Simulation summary

orthorhombic BaRuOF₄ in Pbcm, no. 57
functional: r2SCAN meta-GGA
convex hull distance ΔE_hull: 7 meV/atom
atomisation energy per atom: 4.91 eV/atom
mass per unit volume: 5.55 g/cm³